Computed values

At the SCAN level, TaP [I41md, #109] shows a unit cell volume of 124.2 Å³ and a number of formula units Z of 4. At the r2SCAN level, La2MoO6 [I41/acd, #142] shows a unit cell volume of 1081 Å³ and a number of atoms in the cell of 72.